First-principles data

crystal; space group; method; B0 [GPa]
Sc₅Te; Cm, #8; r²SCAN; 59